DFT results

Calculations on Nb$_{3}$In in Pm-3n with PBEsol+DMFT yield a Sommerfeld coefficient of 23.188 mJ/(mol K²).

With PBEsol+DMFT, we obtain for Hf3Ti3CN2 in P31m a Sommerfeld coefficient of 27.441 mJ/(mol K²).

Calculations on Ti2Zn2C in R-3m with PBEsol+DMFT yield a Sommerfeld coefficient of 5.200 mJ/(mol K²).

With PBEsol+DMFT, we obtain for Ni$_{4}$Au$_{2}$Cu$_{3}$ in C2/m a Sommerfeld coefficient of 42.120 mJ/(mol K²).

Calculations on a (110) film of CrMnAl2 (about 10 Å thick) with PBEsol+DMFT yield a Sommerfeld coefficient of 11.944 mJ/(mol K²).

Calculations on Co$_{3}$Si in P6$_{3}$/mmc (uniaxial strain ε = +3% along [0001]) with PBEsol+DMFT yield a Sommerfeld coefficient of 20.604 mJ/(mol K²).

Calculations on MoS$_{3}$ in Cmcm with PBEsol+DMFT yield a Sommerfeld coefficient of 3.276 mJ/(mol K²).

With PBEsol+DMFT, we obtain for Hf2CoIn in P4/mmm a Sommerfeld coefficient of 13.308 mJ/(mol K²).

With PBEsol+DMFT, we obtain for LiAgCu$_{4}$Ga$_{2}$S$_{8}$ in Amm2 (pressurized to 15 GPa) a Sommerfeld coefficient of 21.98 mJ/(mol K²).

Calculations on PdPtSi in P4/nmm with PBEsol+DMFT yield a Sommerfeld coefficient of 1.953 mJ/(mol K²).

With PBEsol+DMFT, we obtain for Ru3Ir2NiAl2 in P4/mmm a Sommerfeld coefficient of 14.096 mJ/(mol K²).

With PBEsol+DMFT, we obtain for MoHfSe2Te2 in P-6m2, No. 187 a Sommerfeld coefficient of 5.808 mJ/(mol K²).

Calculations on MgPtPd$_{2}$ in P4/mmm with PBEsol+DMFT yield a Sommerfeld coefficient of 7.312 mJ/(mol K²).

With PBEsol+DMFT, we obtain for the CoPt$_{2}$Ni$_{4}$(1 0 0) surface in C2/m (slab thickness = 8.4 Å) a Sommerfeld coefficient of 195.23 mJ/(mol K²).

Calculations on Nb2Mo5W5 in P2/c (2 + 2 superlattice) with PBEsol+DMFT yield a Sommerfeld coefficient of 14.23 mJ/(mol K²).

With PBEsol+DMFT, we obtain for ZrVSb in I4/mmm a Sommerfeld coefficient of 5.127 mJ/(mol K²).